Simulation summary

Formula & Symmetry & Case & Theory & Remark & Result & lab value \\
\hline
Os2TaAl & P4/mmm & - & r2SCAN & - & formation energy -0.6 eV per atom & - \\
C13H11NO5 & P-1 & - & r2SCAN+rVV10 & - & Pugh's ductility index (B/G) 2.78; longitudinal elastic wave velocity (vl) 3.90 km/s; transverse acoustic velocity 1.92 km/s; mean sound speed 2.16 km/s; θ_Debye 304 K; lower limit of lattice thermal conductivity 0.97 W/(m·K) & - \\
Fm-3m LiBr(100) on Pnma Sr2Sn(001) & - & - & r2SCAN+rVV10 & - & work of separation (WoS) 0.441 J m⁻²; minimum interfacial distance 2.67 Å; interfacial dipole -0.391 eV & - \\
trigonal Hf2N2S(0001)/hexagonal GaN(10-10) & - & - & r2SCAN+rVV10 & - & work of separation (WoS) 1.66 J m⁻²; minimum interfacial distance 2.06 Å; interfacial dipole 0.275 eV & - \\
Sr2InNbO6 & P21/c & Nb vacancy & r2SCAN with HSE06 band edges & - & E_ZPL (electron capture, initial charge -1) 2.84 eV; E_rel (e⁻ capture at q = -1) 2.53 eV & - \\
Cu3Zn2Si & P63/mmc & - & r2SCAN & - & Cu-3d N(EF) per eV per Cu atom 0.071; Zn-3d N(EF) per eV per Zn atom 0.008; Si-3p N(EF) per eV per Si atom 0.41 & - \\
SrCaMgAsP & Cmc21 & - & r2SCAN+rVV10 & - & mean on-site interatomic force constant (IFC) for Sr 69 N/m; mean on-site interatomic force constant (IFC) for Ca 85 N/m; mean on-site interatomic force constant (IFC) for Mg 98 N/m; mean on-site interatomic force constant (IFC) for As 98 N/m; mean on-site interatomic force constant (IFC) for P 105 N/m & - \\
FeAl5 & Pmma & - & r2SCAN & - & interband part of Im ε(ω) at a photon energy of 3 eV 30; interband part of Im ε(ω) at a photon energy of 5 eV 6.5 & - \\
ordered Si0.5Ge0.5 & P-3m1 & - & LDA & doubtful: the gap is so narrow that the bands may be crossed or inverted & calculated E_gap 0.1 eV & Si0.5Ge0.5 (alloy, amorphous): optical gap 1.43 eV (film, hydrogenated a-Si,Ge:H, about 50 at.% Ge, magnetron sputtered, Tauc plot) \\
TiMo5Al2C4 & P3m1 & in the unit cell of TiNb5Al2C4 & r2SCAN & - & mean NN distance 2.264 Å; average distance from the Mo site to its first coordination shell 2.186 Å & - \\
Ruddlesden-Popper Sr2TiO4 & I4/mmm & - & PET-MAD (a learned potential that was trained on r2SCAN), at its own relaxed structure and not DFT's & - & formation energy -3.4 eV per atom & formation enthalpy -2309.2 kJ/mol, or -3.419 eV/atom (298 K) \\
K6OS2 & P-3m1 & - & AM05 & - & mh* (harmonic average over directions) 1.644 mₑ & - \\
Ca2Pd7ZnP3 & I-4m2 & - & r2SCAN & - & atomic volume 17 A^3/atom & - \\
PbCdSn2S4 & P2/m & - & r2SCAN & - & minimum optical phonon frequency ω_min at the Γ point (imaginary modes negative) -42.54 1/cm & - \\
Sr2CePuO6 & P21/c & - & r2SCAN+U & - & unsigned on-site spin magnetic moment (Pu, w/ SOC) 3.37 μ_B; total spin moment M_spin with spin–orbit coupling (SOC) 3.83 μB per formula unit & - \\
SiGeO4 & Cc & -0.8% biaxial strain in the (001) plane & HSE06 & - & calculated minimum vertical band gap 6.694 eV & - \\
TiN(001) bonded to TeO2(101) & - & - & r2SCAN+rVV10 & this method failed its lab check & interfacial cleavage energy 1.30 J m⁻²; interfacial work of adhesion (bounded above by 2γ of the metal) 1.30 J m⁻²; Young–Dupré contact angle 106 degrees & - \\
ordered Hf0.5Zr0.5O2 & Pc & complex of a Ta-for-Hf substitution and a Zr vacancy, long-range-ordered alloy & HSE06 & the host may rearrange around Ta_Hf–v_Zr(0); Ta_Hf–v_Zr can rearrange into a lower defect; v_Zr(0) can rearrange into a lower defect; the host may rearrange around v_Zr(0); v_Zr can rearrange into a lower defect & complex binding energy (neutral defects, > 0 is attractive) 3.62 eV & - \\
ordered MgSe0.75S0.25 & R3m & - & r2SCAN+rVV10 and r2SCAN & - & centre wavenumber of the strongest Raman band 283 1/cm; area percentage of the strongest Raman peak 27; absolute Raman scattering efficiency of the strongest line 14 ×10⁻⁹ per cm per sr; spectrally integrated Raman efficiency (all bands) 54 ×10⁻⁹ per cm per sr; average electronic contribution to the dielectric constant 4.14 & - \\
LaRh6SiSb3 & P-6m2 & - & r2SCAN & - & absorption cross section per unit volume of a small sphere in water from 400 to 700 nm 13 μm²/μm³; absorption cross section per unit volume of a small sphere in water from 700 to 1350 nm 4.7 μm²/μm³ & - \\
argyrodite-type Li6PS5Cl & - & - & LAK & - & formation energy -1.3 eV per atom & - \\
ScMo & P4/nmm & - & r2SCAN & - & Sc 3d electron count per atom (filled states) 1.8; band center ε_3d − EF of occupied Sc states -1.31 eV; Mo 4d electron count per atom (filled states) 5.4; band center ε_4d − EF of occupied Mo states -2.04 eV & - \\
rhombohedral NdAlO3 & - & holes & HSE06 & - & largest ratio of power factor to scattering time at room temperature 29 ×10¹⁰ W/(m K² s); largest ratio of power factor to scattering time at 600 K 59 ×10¹⁰ W/(m K² s); largest ratio of power factor to scattering time at 900 K 75 ×10¹⁰ W/(m K² s) & - \\
half-Heusler TiPtSn & - & 119Sn Mössbauer spectroscopy & r2SCAN & - & Sn IS vs. CaSnO3 or SnO2 1.45 mm/s; Sn Mössbauer ΔEQ 0.00 mm/s & - \\